First-principles data

Formula  Space group  Theory  Onset of direct absorption at 1 per μm [eV]  Calculated onset above band gap [eV]  Onset of direct absorption at 10 per μm [eV]  Direct absorption at 589 nm [per μm]  Efficiency of an ideal solar cell 0.5 μm thick by direct absorption [%]
monoclinic Mg3ZnO4  Cm  r2SCAN shifted to the HSE06 gap  4.35  0.03  5.24  0.00  0.0
trigonal Ba8Ti3Nb4O24  P3m1  r2SCAN shifted to the HSE06 gap  3.96  0.39  4.36  0.00  0.2